Within SevenNet-0 (machine-learned potential), NbAs₂ (niobium diarsenide) (C2/m, #12) is found to have a volume of the conventional unit cell of 222.2 Å³ and a number of formula units Z of 4. TiFeCl₆ (R3, #146) was studied in r²SCAN+rVV10, where its conventional cell volume (hexagonal axes, 24 atoms) equals 548.1 Å³. Within r2SCAN meta-GGA, TiW₂SnS₈ (C2/m, #12) is found to have a volume of the conventional unit cell of 499.7 Å³, a number of atoms in the cell of 24 and a volume per atom of 20.82 Å³. Within PET-OMat-S (machine-learned potential), ScAlN₂ (Cm, #8) is found to have a cell volume V of 295.7 Å³ and a number of formula units Z of 6. Ba₈NiAgAu₂ (P2/m, #10) was studied in r2SCAN meta-GGA, where its unit cell volume equals 575.8 Å³ and its number of formula units Z equals 1. Within BKS (force field), quartz (silicon dioxide) (P3₂21, #154) is found to have a volume of the conventional unit cell (9 atoms) of 114.5 Å³. Sc₂Ru₃In (Cmmm, #65) was studied in OFR2, where its unit-cell volume (Z = 2) equals 193.5 Å³. Within rev-vdW-DF2, CdI2-type SiS2 (P-3m1) is found to have a cell volume V (Z = 1) of 54.72 Å³. Within HSE06 hybrid DFT, Li₂ThGeSe₃S (Pm, #6) is found to have a volume of the unit cell (Z = 1) of 183.4 Å³ and a volume per atom of 22.93 Å³. Within MACE-MPA-0 (machine-learned potential), YNi₂Sb₂ (P4/nmm, #129) is found to have a unit-cell volume (10 atoms) of 195.8 Å³ and a volume per atom of 19.58 Å³. Hf₂Nb₂Zn (I4/mmm, #139) was studied in r²SCAN+SOC, where its conventional cell volume (Z = 2) equals 187.5 Å³. Within GGA-PBE, KLaHf₂O₆ (Fm3̄m, #225) is found to have a conventional cell volume of 562.7 Å³, a number of formula units Z of 4 and a volume per atom of 14.07 Å³. Within PET-OMat-S (machine-learned potential), Hf₂NbInC (P4/mmm, #123) is found to have a unit-cell volume (5 atoms) of 89.48 Å³. Within r2SCAN meta-GGA, TbB3O6 (Pca21) is found to have a unit cell volume (40 atoms) of 338.0 Å³. Y₂₇CN₂₆ (Fm3̄m, #225) was studied in r²SCANh, where its unit cell volume equals 3171 Å³ and its number of formula units Z equals 4. Within PET-OMAD-S (machine-learned potential), β-Ta (P42/mnm) is found to have a conventional cell volume of 539.9 Å³ and a number of atoms in the cell of 30.